Calculated properties

Within DFT (r2SCAN), Mg5MnSe6 (C2/m, #12) is found to have an occupation n_3d per Mn atom of 5.3, a DOS-weighted average of E − E_VBM over occupied Mn 3d states of -2.76 eV, an occupation n_4p per Se atom of 5.4 and a DOS-weighted average of E − E_VBM over occupied Se 4p states of -2.50 eV. trigonal Si3N4(10-10)/monoclinic Bi2In4S9(001) was studied in r2SCAN+rVV10 with HSE06 band edges, where its Ev(Si3N4) - Ev(Bi2In4S9) equals 0.117 eV and its Ec(Si3N4) - Ec(Bi2In4S9) equals 3.96 eV. Within DFT (r2SCAN), Au2Ba2In (Cmmm, #65) is found to have a reflectance at 450 nm of 50 %, a reflectance at 550 nm of 38 %, a reflectance at 633 nm of 44 % and a reflectance at 650 nm of 46 %. IrPt5Zn6 (P2/m, #10) was studied in DFT (r2SCAN), where its average Ir Bader charge equals -0.66 e, its average Pt Bader charge equals -0.66 e and its average Zn Bader charge equals 0.66 e. AgV2Br8 (C2/m) was studied in r2SCAN+U+rVV10, where its formation energy from the elements equals -0.7 eV per atom. Within DFT (r2SCAN), Be2STe (I-42d, #122) (temp. 300 K) is found to have a cutoff frequency for 50% of the phonon heat transport of 53 cm-1 and a cutoff frequency for 90% of the phonon heat transport of 118 cm-1. Within WC, As2Co2Lu (I4/mmm, #139) is found to have a N(E) within ~0.2 eV of EF of 0.461 states/eV per atom, an electron spin polarization in an energy window around EF of -10.66 %, a highest spin magnetic moment among all atomic sites of 0.668 μ_B, a MAE (positive for easy axis) of 0.105 meV per atom, a magnetocrystalline anisotropy energy density (positive for an easy axis) of 1.123 MJ/m³ and a local orbital moment on the most magnetic species of 0.053 μ_B. C2CuSSc4 (P-6m2, #187) was studied in DFT (r2SCAN), where its occupation n_3d per Sc atom equals 1.7, its barycentre of the filled part of the Sc 3d band referenced to the Fermi energy equals -2.75 eV, its occupation n_3d per Cu atom equals 9.8, its barycentre of the filled part of the Cu 3d band referenced to the Fermi energy equals -3.25 eV, its occupation n_2p per C atom equals 3.5 and its barycentre of the filled part of the C 2p band referenced to the Fermi energy equals -2.16 eV. Within DFT (r2SCAN), La2Ru (Pnma) is found to have a shear modulus μ of 17.6 GPa, a tensile modulus of 47.0 GPa, a transverse contraction ratio of 0.33, a ρ_calc of 7.51 g cm⁻³, a bulk modulus of 47.0 GPa and an elastic anisotropy (universal index) of 0.39. Within DFT (r2SCAN), Eu3Ga2 (C2/c, #15) is found to have a bulk modulus K of 34 GPa. Within WC, Pd2AgCu2In (P-6m2) (at 16 GPa) is found to have a N(E) within ~0.2 eV of EF of 0.347 states/eV per atom. Within DFT (r2SCAN), Hf5Pd25Te8 (I4/m) is found to have a bulk modulus K of 36 GPa. Sb on Se's site in Ge4Se9 (Pca21) (site 4a at 0.15 0.34 0.48, in the growth that favours it most) was studied in r2SCAN+rVV10 with HSE06 band edges, where its defect formation enthalpy with the Fermi energy at midgap equals 2.01 eV. Within DFT (r2SCAN), barium yttrium oxide (111) (Fd-3m, #227) (half a layer of Y termination above Ba, from the bulk band edges) is found to have a surface electron affinity (EA) of -1.7 eV. Within r2SCAN+U shifted to the HSE06 gap, dicalcium ferrite (Ima2, #46) is found to have a refractive index in the long-wavelength limit of 2.03, an electronic dielectric constant of 4.13, a refractive index at 589 nm of 2.10, a Δn (long-wavelength limit) of 0.038, a birefringence Δn at 589 nm of 0.043 and an Abbe's number of 19. Within DFT (r2SCAN), In5Mn (I4/mcm, #140) is found to have a Vzz at the Mn nucleus of -2.50 ×10²¹ V/m², an EFG asymmetry (Mn) of 0.00, a Mn quadrupolar coupling magnitude of 19.9 MHz and a frequency of the uppermost Mn NQR line of 5.98 MHz.